Computed values

Formula & Space group & Theory & Result \\
\hline
Sc4RuAg3 & P4/mmm & MS0 & cell volume 151.7 Å³; number of formula units Z 1 \\
CaSrBa2Se4 & P2/m & DFT-r2SCAN & cell volume 259.8 Å³; number of formula units Z 1; volume per atom 32.47 Å³ \\
Pb2RuHf6 & P-62m & DFT-r2SCAN & conventional cell volume 195.0 Å³; number of formula units Z 1; volume per atom 21.67 Å³ \\
HoMo6Se8 & R-3 & r²SCAN+rVV10 & unit cell volume (hexagonal axes, Z = 3) 905.8 Å³ \\
LiBa8Cu3As7O32S & P1 & r²SCAN+U & unit cell volume (52 atoms) 892.8 Å³ \\
Ni9FeHf2 & P4/mmm & MACE-MPA-0 (machine-learned potential) & unit-cell volume 148.7 Å³; number of formula units Z 1 \\
SnZr2O6 & P2_1/c & r²SCAN+rVV10 & cell volume (Z = 8) 853.2 Å³ \\
HfGeO4 & P-4m2 & DFT-r2SCAN & cell volume 62.83 Å³; number of atoms in the cell 6; volume per atom 10.47 Å³ \\
Sc3GeTe2 & Fddd & SevenNet-l3i5 (machine-learned potential) & unit-cell volume (Z = 16) 2374 Å³; volume per atom 24.73 Å³ \\
Ti2EuAs2 & I4/mmm & DFT-PBE & unit-cell volume (Z = 2) 206.2 Å³ \\
L12 PdCu3 & - & PET-OMAD-S (machine-learned potential) & cell volume V (Z = 1) 48.83 Å³ \\
Mn2SrN2 & I4/mmm & DFT-r2SCAN & unit-cell volume (Z = 2) 134.5 Å³ \\
Ti3MoGe4 & R3 & MACE-MPA-0 (machine-learned potential) & volume of the unit cell (hexagonal axes) 383.5 Å³; number of atoms in the cell 24; volume per atom 15.98 Å³ \\
InAgAuCu & I-4m2 & HISS & unit-cell volume 136.4 Å³; number of formula units Z 2; volume per atom 17.05 Å³ \\
La2F3Br3 & P-6 & PET-MAD-S 1.6 (machine-learned potential) & unit cell volume (Z = 1) 175.9 Å³ \\
GaAlB4N6 & Pm & CHGNet 0.3.0 (machine-learned potential) & unit cell volume 90.36 Å³; number of formula units Z 1 \\